## LaIr₃P (I4mm)
DFT (r2SCAN) results
asymmetry parameter η of the La EFG tensor: 0.00
electric field gradient (EFG) V_zz at phosphorus nuclei: -3.59 ×10²¹ V/m²
asymmetry parameter η of the P EFG tensor: 0.00

## ordered Mg₀.₇₅Hg₀.₂₅S (P-43m)
DFT (r2SCAN) results
asymmetry parameter η of the S EFG tensor: 0.00
magnitude of the S quadrupole coupling constant: 9.72 MHz
highest S NQR frequency: 4.86 MHz

## spinel MnCr₂S₄
DFT (r2SCAN) results
asymmetry parameter η of the S EFG tensor: 0.00
magnitude of the S quadrupole coupling constant: 0.924 MHz
highest S NQR frequency: 0.462 MHz

## FePt2Cu (R-3m)
DFT (r2SCAN) results
asymmetry parameter η of the Fe EFG tensor: 0.00
electric field gradient (EFG) V_zz at copper nuclei: -2.24 ×10²¹ V/m²
asymmetry parameter η of the Cu EFG tensor: 0.00
magnitude of the Cu quadrupole coupling constant: 11.9 MHz
highest Cu NQR frequency: 5.95 MHz